compound & space group & functional & modulus of elasticity in shear [GPa] & Young modulus [GPa] \\
\hline
orthorhombic Ca2VO4 & Cmce, orthorhombic & r2SCAN+U & 84 & 214 \\